Calculated properties

[HSE06 hybrid DFT] stannite-type Cu2CdSiTe4(110) surface, terminated by CdSiTe2 over Te, from the bulk band edges: surface ionization potential = 5.2 eV
[HSE06 hybrid DFT] double perovskite Sr2MgMoO6(001) surface [I4/m, no. 87], terminated by Sr2O2 over MgMoO4, from the bulk band edges: surface ionization potential = 5.4 eV
[DFT (PBEsol)] Bi2O2S(001) surface [Pnnm, no. 58], 9.5 Å thin film (remark: doubtful: this method may have relaxed the cell to another structure than the given one): surface ionization potential = 4.5 eV
[HSE06 hybrid DFT] MoO(HSO4)(SO4) [P21/c], (100) surface, ending in O over O and S, from the bulk band edges: surface ionization potential = 8.9 eV
[HSE06 hybrid DFT] Al4Sb3As(100) surface [P-43m, no. 215], terminated by a half-occupied layer of Sb over 2 Al, from the bulk band edges: surface ionization potential = 5.5 eV
[SCAN+rVV10] CsCdAs, (100) film, about 9 Å thick (on the ordered crystal's own axes), with Bi for the outermost As: ionization potential = 2.9 eV
[HSE06 hybrid DFT] CaMg3(CO3)4(11-23) surface [R32, no. 155], terminated by a half-occupied layer of O over a half-occupied layer of C, Ca, a half-occupied layer of O, O, O, a half-occupied layer of Mg, C, 2 O, 2 O (out of 3 O) and Mg, from the bulk band edges: surface ionization potential = 7.9 eV
[rSCAN] PbCdSe2(10-10) surface [P63mc, no. 186], 11.0 Å thin film: surface ionization potential = 5.6 eV
[DFT-LDA] Li4BaBi2 [R-3m], (10-11) surface, 12.4 Å film: surface ionization potential = 3.3 eV
[r2SCAN meta-GGA] Sn4GeSe5(100) surface [I4, no. 79], 13.9 Å thin film: surface ionization potential = 4.5 eV
[r2SCAN meta-GGA] Ba3CaSn2(110) surface [Ibam, no. 72], terminated by Sn over Ba, from the bulk band edges: surface ionization potential = 2.8 eV
[DFT (PBEsol)] NpSeO5, sheet: ionization potential = 5.6 eV
[r2SCAN+rVV10] TiGeO3(0001) surface [R-3, no. 148]: surface ionization potential = 5.6 eV
[HISS] Mg2GeO4(001) surface [Fddd, no. 70], 8.1 Å thin film: surface ionization potential = 8.4 eV
[HSE06 hybrid DFT] MgRuO4(001) surface [P2/c, no. 13], terminated by a half-occupied layer of O over a half-occupied layer of O, O, MgRu, O, O, O and O, from the bulk band edges: surface ionization potential = 8.2 eV
[r2SCAN meta-GGA] ZnBeSiO4(11-20) surface [R-3, no. 148]: surface ionization potential = 7.3 eV
[HSE06 hybrid DFT] Ti2O(PO4)2(100) surface [P-1, no. 2], terminated by O over O, from the bulk band edges: surface ionization potential = 10.0 eV
[r2SCAN meta-GGA] Rb3BiO3 [P213], (110) surface: surface ionization potential = 3.9 eV
[r2SCAN meta-GGA] Pb3O(OH)2I2(001) surface [C2/m, no. 12], terminated by I over Pb, from the bulk band edges: surface ionization potential = 6.4 eV
[r2SCAN meta-GGA] Ca4Hf4O11(010) surface [Pm, no. 6], terminated by 2 O over 2 Hf, 2 O and Ca2O2, from the bulk band edges: surface ionization potential = 2.5 eV
[DFT (PBEsol)] SnPt3S2Se6, two-dimensional structure (remark: doubtful): ionization potential = 5.6 eV
[r2SCAN+rVV10] CaZrTi2O7(111) surface [P-1, no. 2]: surface ionization potential = 7.0 eV
[r2SCAN meta-GGA] ZnAu2F8(001) surface [P21/c, no. 14], terminated by F over F and Au, from the bulk band edges: surface ionization potential = 9.3 eV
[HSEsol] Fe2Nb2O7(010) surface [C2/m, no. 12], 4.0 Å thin film (remark: doubtful: this k-mesh is coarse for a metal): surface ionization potential = 6.2 eV
[optB88-vdW] Pt2SSe3, sheet (remark: doubtful): ionization potential = 6.1 eV
[HSE06 hybrid DFT] Al2SbAs(112) surface [P-4m2, no. 115], terminated by Al over AlSbAs, from the bulk band edges: surface ionization potential = 5.3 eV
[r2SCAN meta-GGA] La3YO6(111) surface [Ia-3, no. 206]: surface ionization potential = 4.9 eV
[r2SCAN meta-GGA] Sm3OsO7 [Cmcm], (001) surface, ending in Sm2O3 over 2 O, from the bulk band edges (remark: 4f levels left out): surface ionization potential = 3.7 eV
[HSE06 hybrid DFT] MgIrF6(0001) surface [R-3, no. 148], terminated by a half-occupied layer of Mg over 3 F, from the bulk band edges: surface ionization potential = 10.1 eV
[r2SCAN meta-GGA] Ba4MnGa2S6F4(201) surface [Cmce, no. 64], terminated by S over Ba, from the bulk band edges: surface ionization potential = 4.5 eV
[HSE06 hybrid DFT] 6H-A Ba3NiSb2O9(0001) surface, terminated by a half-occupied layer of Ni over BaO3, from the bulk band edges: surface ionization potential = 6.1 eV
[r2SCAN+U] aeschynite-type YCrWO6(100) surface, terminated by a half-occupied layer of O over a half-occupied layer of O, WO, Cr, O, Y, 2 O, 2 O, Y, O, Cr, WO, 2 O, 2 O and WO, from the bulk band edges: surface ionization potential = 7.5 eV